Calculated properties

Calculations on TiNb$_2$O$_6$ in C2, #5 with r2SCAN+U yield a logarithmic derivative of the magnetic moment with respect to volume of 4.30 and an inverse volume compressibility of 205 GPa. With r²SCAN, we obtain for Y$_3$Cu$_4$Al$_2$ in C2/m, #12 an atomic volume of 19.0 Å³/atom.